DFT results

Task: estimate the SevenNet-l3i5 (machine-learned potential) result for the (1 1 0) surface of La3Cu [P4/mmm] (t_film = 10.3 Å).
Answer: surface energy γ 0.42 J/m^2

Task: estimate the r²SCAN result for CaB2S4 [Cccm].
Answer: single-crystal elastic constant C44 20.9 GPa, single-crystal elastic constant C55 28.9 GPa and single-crystal elastic constant C66 35.1 GPa

Q: What does HSE give for CaTi3O7 [Pnma]?
A: The theoretical Eg is 4.84 eV.

Task: estimate the PET-OMat-S (machine-learned potential) result for Lu4Se3S3 [Pmc21].
Answer: bulk modulus 68 GPa